Crystal	Space group	Method	Remark	Result
K2Hg7	P-3m1	DFT (PBEsol)	-	unit cell volume (9 atoms) 247.8 Å³
BiLiSe3	No. 167	DFT (PBE)	-	unit cell volume (hexagonal axes, Z = 6) 777.5 Å³; volume per atom 25.92 Å³
tetragonal pentamolybdenum trisilicide	-	hybrid DFT (HSE06)	-	volume of the conventional unit cell (32 atoms) 448.6 Å³
AgS2Y	No. 156	PET-OMAD-S (machine-learned potential)	-	unit cell volume (4 atoms) 89.17 Å³
MgO2Pb	No. 129	DFT (PBE)	-	unit cell volume 122.9 Å³; number of formula units Z 2
Li3O16Sb8Ta	No. 21	r2SCAN+rVV10	-	unit cell volume (56 atoms) 828.8 Å³; volume per atom 14.80 Å³
BaSrIr	P21/m	r2SCAN+rVV10	-	unit cell volume (6 atoms) 239.6 Å³
InMg3N3	No. 14	DFT (r2SCAN)	-	cell volume V 375.5 Å³; number of formula units Z 4
BiCdO3	No. 146	DFT (LDA)	-	conventional cell volume (hexagonal axes, Z = 6) 424.9 Å³; volume per atom 14.16 Å³
As2KRbZn2	No. 164	DFT (LDA)	-	volume of the conventional unit cell 151.1 Å³; number of formula units Z 1
Bi2Se4Sn	No. 166	r2SCAN+rVV10	-	cell volume (hexagonal axes, Z = 3) 597.2 Å³; volume per atom 28.44 Å³
Rb2Li4O3	I4/mmm	r2SCAN+rVV10	-	unit cell volume 227.3 Å³; number of formula units Z 2
HHgNbS2	No. 187	r2SCAN+rVV10	-	cell volume V 87.75 Å³; number of atoms in the cell 5
SiSn2	No. 156	DFT (LDA)	-	cell volume 171.6 Å³; number of atoms in the cell 6
Zn2SbPO6	Cmcm	DFT (PBEsol)	-	cell volume 487.6 Å³; number of formula units Z 4
Zr4CN3	P4/mmm	DFT (PBEsol)	-	unit cell volume (Z = 1) 96.26 Å³; volume per atom 12.03 Å³
InO3Sc	No. 194	hybrid DFT (HSE06)	-	volume of the conventional unit cell 128.7 Å³; number of formula units Z 2
Sb2SeTeTi2	No. 44	DFT (PBEsol)	-	cell volume V 257.1 Å³; number of formula units Z 2
BaGaO5Ru	No. 15	DFT (r2SCAN)	-	conventional cell volume 439.4 Å³; number of formula units Z 4
AuSn3	I4/mmm	MACE-MPA-0 (machine-learned potential)	-	volume of the unit cell (8 atoms) 200.0 Å³
O6PbSrTi2	No. 123	MACE-MPA-0 (machine-learned potential)	-	unit cell volume (10 atoms) 124.0 Å³
CaO2 (calcium peroxide)	No. 139	DFT (r2SCAN)	-	cell volume V (Z = 2) 72.37 Å³
Nb6MoMn	Cmmm	SevenNet-0 (machine-learned potential)	-	unit cell volume (16 atoms) 274.0 Å³; volume per atom 17.12 Å³
Al2GaIn2N6Sc	No. 8	DFT (PBE)	-	conventional cell volume (24 atoms) 314.2 Å³
O10P2SrV2	No. 43	r2SCAN+U	-	unit-cell volume (120 atoms) 1380 Å³
O16PtZr7	No. 1	DFT (r2SCAN)	-	conventional cell volume (24 atoms) 282.2 Å³
B4MnW	No. 71	hybrid DFT (HSE06)	doubtful	volume of the unit cell 104.6 Å³; number of atoms in the cell 12
Li2MgCdBi2	P-4m2	r2SCAN+rVV10	-	unit cell volume 156.0 Å³; number of atoms in the cell 6
BiNa2O4Y	No. 10	SevenNet-l3i5 (machine-learned potential)	-	volume of the unit cell 119.0 Å³; number of atoms in the cell 8; volume per atom 14.88 Å³
AuCu4Gd	No. 216	MACE-MPA-0 (machine-learned potential)	-	unit cell volume (24 atoms) 369.7 Å³
CoNi5	P4/mmm	DFT (PBEsol)	-	unit cell volume (6 atoms) 62.31 Å³
Na2TiMoO6	C2	DFT (r2SCAN)	-	unit-cell volume 252.8 Å³; number of atoms in the cell 20; volume per atom 12.64 Å³